Within PBE, wurtzite BeO is found to have a cell volume V of 28.04 Å³ and a number of atoms in the cell of 4.
Within r2SCAN, rhombohedral Cr2Se3 in R-3 is found to have a unit-cell volume (hexagonal axes) of 614.4 Å³ and a number of atoms in the cell of 30.
Within PBE, BAlN2 in #5 is found to have a unit cell volume (Z = 6) of 219.2 Å³ and a volume per atom of 9.132 Å³.
Within r2SCAN, Au3ZnAl2 in P4/mmm is found to have a volume of the unit cell (6 atoms) of 95.66 Å³.
Within LDA, Sn2Ge2Se3Te in #6 is found to have a unit cell volume of 199.1 Å³ and a number of formula units Z of 1.
Zr2TiGaC in #63 was studied in HSE06, where its volume of the unit cell equals 331.2 Å³ and its number of formula units Z equals 4.
Al72SbO72N23 in #156 was studied in r2SCAN, where its unit cell volume equals 1547 Å³ and its number of formula units Z equals 1.
RuCo in #166 was studied in PBE (remark: not the ground state), where its unit cell volume (hexagonal axes) equals 74.36 Å³ and its number of atoms in the cell equals 6.
ScInAl2O6 in #8 was studied in MACE-MPA-0+D3(BJ) (machine-learned potential), where its volume of the conventional unit cell equals 232.9 Å³ and its number of atoms in the cell equals 20.
Within HISS, Ge5S2Se2Te in #160 is found to have a volume of the unit cell (hexagonal axes) of 706.5 Å³ and a number of atoms in the cell of 30.
alpha-Ti in P63/mmc was studied in PBE, where its conventional cell volume (2 atoms) equals 34.77 Å³.
MgPd8H6 in P-1 was studied in r2SCAN, where its conventional cell volume (Z = 1) equals 155.2 Å³.
Y4MnFeZn2C2 in #139 was studied in r2SCAN (remark: doubtful), where its cell volume V equals 369.7 Å³, its number of formula units Z equals 2 and its volume per atom equals 18.49 Å³.
delafossite LaCuO2 in #166 was studied in optB86b-vdW, where its unit cell volume (hexagonal axes, 12 atoms) equals 216.4 Å³ and its volume per atom equals 18.03 Å³.
Na2TaNbO6 in #5 was studied in PBEsol, where its unit-cell volume equals 270.4 Å³ and its number of formula units Z equals 2.
Within r2SCAN, Mn8C in #225 (remark: doubtful) is found to have a unit cell volume of 443.4 Å³ and a number of formula units Z of 4.